Simulation summary

r²SCAN+rVV10 predicts that Ni₅PTe₂ [I4/mmm, tetragonal] has a ΔEf of -0.26 eV/atom.
r2SCAN meta-GGA predicts that Sr₄WSnO₈ [P4/mmm, tetragonal] (+4.5% [100] uniaxial strain) has a density of states N(E) averaged over approximately EF ± 0.4 eV of 0.230 states/eV per atom, a strain-induced change in total energy of 18.61 meV atom⁻¹ and an axial stress under uniaxial loading (tensile positive) of 8.372 GPa.
MACE-MPA-0 (machine-learned potential) gives MgYPt₂Al₂ [P3̄m1, trigonal] a bulk modulus B of 90 GPa.
r²SCAN+U shifted to the HSE06 gap predicts that SrCo(CO₃)₂ [P1̄, triclinic] has a threshold energy for direct absorption of 1 per micrometer of 5.28 eV, a computed onset energy in excess of the band gap Eg of 0.51 eV, a threshold energy for direct absorption of 10 per micrometer of 6.79 eV, an absorption coefficient at 589 nm from direct transitions of 0.00 per μm and a maximum theoretical PV efficiency for a 0.5-micrometer-thick absorber (direct absorption only) of 0.0 %.
DFT (PBEsol) gives HfSnO4 [Pmmm] a min. optical phonon freq. at Γ (imag. as negative) of 60.51 1/cm, a direction-averaged lattice contribution to the thermal conductivity at 300 K of 23.03 W/(m·K) and an average lattice thermal conductivity of the isotopically pure crystal at 300 K of 23.46 W/(m·K).
HSE06 hybrid DFT gives In₂SnO₅ [Cmcm, orthorhombic] a computed min. direct gap of 3.09 eV and a D_calc of 6.32 g/cm³.
r²SCAN+D4 gives K2NaH2F [Cmcm] a mean high-frequency relative permittivity of 2.431 and a n∞ (orientational average) of 1.559.
r²SCAN+rVV10 gives Ba₆Hf₅S₁₆ [I4/mmm, tetragonal] a bulk modulus B of 76 GPa.